Sr2SnS4 [Ama2], holes by r²SCAN with spin–orbit coupling → highest power factor over relaxation time (300 K) 13 ×10¹⁰ W/(m K² s), highest power factor over relaxation time (600 K) 18 ×10¹⁰ W/(m K² s), highest power factor over relaxation time (900 K) 20 ×10¹⁰ W/(m K² s)
Ba3Sb2O6 [P-1], holes by HSE06 with spin–orbit coupling (remark: The holes are so heavy that they may hop rather than move in bands, which the calculation assumes) → highest power factor over relaxation time (300 K) 2.3 ×10¹⁰ W/(m K² s), highest power factor over relaxation time (600 K) 1.8 ×10¹⁰ W/(m K² s), highest power factor over relaxation time (900 K) 1.5 ×10¹⁰ W/(m K² s)
ordered Sn0.5Ge0.5Te [Pm, no. 6], holes by r²SCAN with spin–orbit coupling (remark: The undoped crystal's own electrons and holes change the coefficient by 10 μV/K or more up to 10¹⁸ per cm³ at 300 K, up to 10¹⁹ at 600 K and up to 10¹⁹ at 900 K, and the second set's often at heavier doping and lower temperature too. Those values hang on the gap, and on giving electrons and holes the same relaxation time. r2SCAN usually makes a gap too narrow. HSE06 gives these bands a gap of 0.16 eV) → highest power factor over relaxation time (300 K) 18 ×10¹⁰ W/(m K² s), highest power factor over relaxation time (600 K) 53 ×10¹⁰ W/(m K² s), highest power factor over relaxation time (900 K) 86 ×10¹⁰ W/(m K² s)
F7PaRb2 [C2/c, no. 15], electron transport by HSE06 with spin–orbit coupling (remark: The electrons are so heavy that they may hop rather than move in bands, which the calculation assumes) → highest power factor over relaxation time (300 K) 0.70 ×10¹⁰ W/(m K² s), highest power factor over relaxation time (600 K) 0.67 ×10¹⁰ W/(m K² s), highest power factor over relaxation time (900 K) 0.58 ×10¹⁰ W/(m K² s)
BPSe4 [I-4, no. 82], electron transport by HSE06 with spin–orbit coupling → highest power factor over relaxation time (300 K) 4.4 ×10¹⁰ W/(m K² s), highest power factor over relaxation time (600 K) 11 ×10¹⁰ W/(m K² s), highest power factor over relaxation time (900 K) 19 ×10¹⁰ W/(m K² s)
orthorhombic perovskite lanthanum gallate, holes by HSE06 with spin–orbit coupling → highest power factor over relaxation time (300 K) 50 ×10¹⁰ W/(m K² s), highest power factor over relaxation time (600 K) 66 ×10¹⁰ W/(m K² s), highest power factor over relaxation time (900 K) 69 ×10¹⁰ W/(m K² s)
BeAs2 [C2/c], electrons by HSE06 with spin–orbit coupling → highest power factor over relaxation time (300 K) 14 ×10¹⁰ W/(m K² s), highest power factor over relaxation time (600 K) 41 ×10¹⁰ W/(m K² s), highest power factor over relaxation time (900 K) 68 ×10¹⁰ W/(m K² s)
InSiTe [R-3m], electrons by HSE06 with spin–orbit coupling → highest power factor over relaxation time (with a coefficient of at least 100 microvolt per K, 300 K) 4.9 ×10¹⁰ W/(m K² s)